We ran r2SCAN on KNa3F4 in Cmmm and found that its E_above_hull is 47 meV/atom, its energy of cohesion is 3.85 eV per atom and its D_calc is 2.76 g cm⁻³.
When Li2ZnSnF6 in R3 is calculated with r2SCAN, the E_above_hull is 77 meV/atom, the energy of cohesion is 4.01 eV per atom, the D_calc is 4.51 g cm⁻³ and the DFT+SOC formation energy is -2.687 eV per atom.
When EuRuCdH6 in F-43m is calculated with r2SCAN, the E_above_hull is 0.0 meV/atom, the energy of cohesion is 2.98 eV per atom and the D_calc is 6.82 g cm⁻³.
When Bi2GeO5 in Cm is calculated with r2SCAN, the E_above_hull is 117 meV/atom, the energy of cohesion is 4.25 eV per atom, the D_calc is 7.28 g cm⁻³ and the DFT+SOC formation energy is -1.312 eV per atom.